First-principles data

At the HSE06 + spin-orbit coupling level, conduction electrons in SiTe2 (silicon ditelluride) in #14 shows a maximum PF/τ at 300 K of 5.6 ×10¹⁰ W/(m K² s), a maximum PF/τ at 600 K of 15 ×10¹⁰ W/(m K² s) and a maximum PF/τ at 900 K of 26 ×10¹⁰ W/(m K² s).

At the HSE06 + spin-orbit coupling level, electrons in Mg2AlSbO6 in R3 shows a maximum PF/τ at 300 K of 2.6 ×10¹⁰ W/(m K² s), a maximum PF/τ at 600 K of 7.2 ×10¹⁰ W/(m K² s) and a maximum PF/τ at 900 K of 13 ×10¹⁰ W/(m K² s).

At the HSE06 + spin-orbit coupling level, mobile holes (h⁺) in Bi3O3(AsO4) in #160 shows a maximum PF/τ at 300 K of 22 ×10¹⁰ W/(m K² s), a maximum PF/τ at 600 K of 38 ×10¹⁰ W/(m K² s) and a maximum PF/τ at 900 K of 47 ×10¹⁰ W/(m K² s).

At the r²SCAN + spin-orbit coupling level, mobile holes (h⁺) in InGa2AlS6 in #15 shows a maximum PF/τ at 300 K of 23 ×10¹⁰ W/(m K² s), a maximum PF/τ at 600 K of 30 ×10¹⁰ W/(m K² s) and a maximum PF/τ at 900 K of 32 ×10¹⁰ W/(m K² s).

At the r²SCAN + spin-orbit coupling level, electrons in NiRhP in P4/nmm (remark: The undoped crystal's own electrons and holes change the coefficient by 10 μV/K or more up to 10²¹ per cm³ at 300 K, up to 10²¹ at 600 K and up to 10²¹ at 900 K, and the second set's often at heavier doping and lower temperature too. Those values hang on the overlap, and on giving electrons and holes the same relaxation time. r2SCAN can close a real gap) shows a maximum PF/τ at 300 K of 0.77 ×10¹⁰ W/(m K² s), a maximum PF/τ at 600 K of 2.7 ×10¹⁰ W/(m K² s) and a maximum PF/τ at 900 K of 5.4 ×10¹⁰ W/(m K² s).

At the r²SCAN + spin-orbit coupling level, conduction electrons in BaAuSe3 in #11 (remark: The undoped crystal's own electrons and holes change the coefficient by 10 μV/K or more up to 10²¹ per cm³ at 300 K, up to 10²¹ at 600 K and up to 10²¹ at 900 K, and the second set's often at heavier doping and lower temperature too. Those values, of which some even have their sign reversed, hang on the overlap, and on giving electrons and holes the same relaxation time. r2SCAN can close a real gap. HSE06 gives these bands no gap) shows a maximum PF/τ at 300 K of 0.0024 ×10¹⁰ W/(m K² s).

At the r²SCAN + spin-orbit coupling level, conduction electrons in Cd2ZnTe2Se in #36 shows a maximum PF/τ at 300 K of 1.3 ×10¹⁰ W/(m K² s), a maximum PF/τ at 600 K of 3.4 ×10¹⁰ W/(m K² s) and a maximum PF/τ at 900 K of 6.3 ×10¹⁰ W/(m K² s).

According to HSE06 + spin-orbit coupling, conduction electrons in Ca2AlNbO6 in #14 has a maximum PF/τ at 300 K of 15 ×10¹⁰ W/(m K² s), a maximum PF/τ at 600 K of 35 ×10¹⁰ W/(m K² s) and a maximum PF/τ at 900 K of 42 ×10¹⁰ W/(m K² s).

At the r²SCAN + spin-orbit coupling level, conduction electrons in YBiS3 in #11 shows a maximum PF/τ at 300 K of 9.7 ×10¹⁰ W/(m K² s), a maximum PF/τ at 600 K of 22 ×10¹⁰ W/(m K² s) and a maximum PF/τ at 900 K of 31 ×10¹⁰ W/(m K² s).

At the r²SCAN + spin-orbit coupling level, holes in antiperovskite Mg3AsN in Pm-3m shows a maximum PF/τ at 300 K of 5.6 ×10¹⁰ W/(m K² s), a maximum PF/τ at 600 K of 22 ×10¹⁰ W/(m K² s) and a maximum PF/τ at 900 K of 51 ×10¹⁰ W/(m K² s).

According to HSE06 + spin-orbit coupling, conduction electrons in BaCdP2O7 (barium cadmium pyrophosphate) in #2 has a maximum PF/τ at 300 K of 3.2 ×10¹⁰ W/(m K² s), a maximum PF/τ at 600 K of 9.1 ×10¹⁰ W/(m K² s) and a maximum PF/τ at 900 K of 16 ×10¹⁰ W/(m K² s).

At the r²SCAN + spin-orbit coupling level, conduction electrons in SrInAsO in #186 shows a maximum PF/τ at 300 K of 1.7 ×10¹⁰ W/(m K² s), a maximum PF/τ at 600 K of 5.9 ×10¹⁰ W/(m K² s) and a maximum PF/τ at 900 K of 12 ×10¹⁰ W/(m K² s).

According to r²SCAN + spin-orbit coupling, conduction electrons in rutile magnesium fluoride has a maximum PF/τ at 300 K of 3.1 ×10¹⁰ W/(m K² s), a maximum PF/τ at 600 K of 8.6 ×10¹⁰ W/(m K² s) and a maximum PF/τ at 900 K of 16 ×10¹⁰ W/(m K² s).

At the r²SCAN + spin-orbit coupling level, mobile holes (h⁺) in 3R-LaCuO2 shows a maximum PF/τ at 300 K of 41 ×10¹⁰ W/(m K² s), a maximum PF/τ at 600 K of 53 ×10¹⁰ W/(m K² s) and a maximum PF/τ at 900 K of 54 ×10¹⁰ W/(m K² s).

At the HSE06 + spin-orbit coupling level, mobile holes (h⁺) in YNbPd2Sn2 in #31 shows a maximum PF/τ at 300 K of 9.1 ×10¹⁰ W/(m K² s), a maximum PF/τ at 600 K of 26 ×10¹⁰ W/(m K² s) and a maximum PF/τ at 900 K of 42 ×10¹⁰ W/(m K² s).

According to r²SCAN + spin-orbit coupling, electrons in Ba(OCN)I in Pnma has a maximum PF/τ at 300 K of 5.6 ×10¹⁰ W/(m K² s), a maximum PF/τ at 600 K of 16 ×10¹⁰ W/(m K² s) and a maximum PF/τ at 900 K of 25 ×10¹⁰ W/(m K² s).

According to HSE06 + spin-orbit coupling, mobile holes (h⁺) in HfZnPN in #166 has a maximum PF/τ at 300 K with a Seebeck coefficient of at least 100 μV/K in magnitude of 7.1 ×10¹⁰ W/(m K² s).

According to r²SCAN + spin-orbit coupling, mobile holes (h⁺) in Tl2PbZrSe4 in #15 (remark: The undoped crystal's own electrons and holes change the coefficient by 10 μV/K or more up to 10¹⁸ per cm³ at 900 K, and the second set's often at heavier doping and lower temperature too. Those values hang on the gap, and on giving electrons and holes the same relaxation time. r2SCAN usually makes a gap too narrow. HSE06 gives these bands a gap of 0.82 eV) has a maximum PF/τ at 300 K of 3.3 ×10¹⁰ W/(m K² s), a maximum PF/τ at 600 K of 8.4 ×10¹⁰ W/(m K² s) and a maximum PF/τ at 900 K of 15 ×10¹⁰ W/(m K² s).

According to HSE06 + spin-orbit coupling, electrons in C18H12N6O4Zn in C2 (remark: The electrons are so heavy that they may hop rather than move in bands, which the calculation assumes) has a maximum PF/τ at 300 K of 4.4 ×10¹⁰ W/(m K² s), a maximum PF/τ at 600 K of 4.0 ×10¹⁰ W/(m K² s) and a maximum PF/τ at 900 K of 3.6 ×10¹⁰ W/(m K² s).

At the HSE06 + spin-orbit coupling level, mobile holes (h⁺) in Sr2MgWO6 (strontium magnesium tungstate) in #225 shows a maximum PF/τ at 300 K of 32 ×10¹⁰ W/(m K² s), a maximum PF/τ at 600 K of 66 ×10¹⁰ W/(m K² s) and a maximum PF/τ at 900 K of 84 ×10¹⁰ W/(m K² s).

According to r²SCAN + spin-orbit coupling, holes in Y3MgAlS7 in P63 has a maximum PF/τ at 300 K of 6.8 ×10¹⁰ W/(m K² s), a maximum PF/τ at 600 K of 15 ×10¹⁰ W/(m K² s) and a maximum PF/τ at 900 K of 21 ×10¹⁰ W/(m K² s).

According to HSE06 + spin-orbit coupling, conduction electrons in baddeleyite-type tantalum oxynitride has a maximum PF/τ at 300 K with a Seebeck coefficient of at least 100 μV/K in magnitude of 3.7 ×10¹⁰ W/(m K² s).

According to r²SCAN + spin-orbit coupling, mobile holes (h⁺) in AgCuInGaTe4 in #82 (remark: The undoped crystal's own electrons and holes change the coefficient by 10 μV/K or more up to 10¹⁸ per cm³ at 600 K and up to 10¹⁹ at 900 K, and the second set's often at heavier doping and lower temperature too. Those values, of which some even have their sign reversed, hang on the gap, and on giving electrons and holes the same relaxation time. r2SCAN usually makes a gap too narrow. HSE06 gives these bands a gap of 0.90 eV) has a maximum PF/τ at 600 K with a Seebeck coefficient of at least 100 μV/K in magnitude of 16 ×10¹⁰ W/(m K² s).

According to r²SCAN + spin-orbit coupling, electrons in ZrCuGeAs in P4/nmm (remark: The undoped crystal's own electrons and holes change the coefficient by 10 μV/K or more up to 10²¹ per cm³ at 300 K, up to 10²¹ at 600 K and up to 10²¹ at 900 K, and the second set's often at heavier doping and lower temperature too. Those values hang on the overlap, and on giving electrons and holes the same relaxation time. r2SCAN can close a real gap) has a maximum PF/τ at 600 K of 5.0 ×10¹⁰ W/(m K² s) and a maximum PF/τ at 900 K of 10 ×10¹⁰ W/(m K² s).